{"compound": "BiAgRb₂", "space_group": "Cmcm", "method": "PET-OMat-S (machine-learned potential)", "cell volume V [Å³]": 667.3, "number of formula units Z": 4, "volume per atom [Å³]": 41.70}
{"compound": "In₄CuNi", "space_group": "P4/mmm", "method": "HSE12s+SOC", "cell volume V (Z = 1) [Å³]": 121.7}
{"compound": "Ca₄SeTe₃", "space_group": "Cmmm", "method": "GGA-PBEsol", "cell volume V [Å³]": 474.5, "number of atoms in the cell": 16}
{"compound": "Co₆TaGe₅", "space_group": "Cmmm", "method": "PET-OMat-S (machine-learned potential)", "cell volume V [Å³]": 306.5, "number of formula units Z": 2}
{"compound": "CuY₃O₅", "space_group": "C2/m", "method": "r²SCAN", "cell volume V [Å³]": 559.8, "number of atoms in the cell": 36}
{"compound": "CuPI₅", "space_group": "P1", "method": "r2SCAN+rVV10", "cell volume V [Å³]": 2796, "number of formula units Z": 11}
{"compound": "TiW2Ir", "space_group": "P42/mmc", "method": "LAK", "cell volume V [Å³]": 125.8, "number of formula units Z": 2}
{"compound": "HfCu₃S₄", "space_group": "Amm2", "method": "r²SCAN", "cell volume V (Z = 2) [Å³]": 286.1}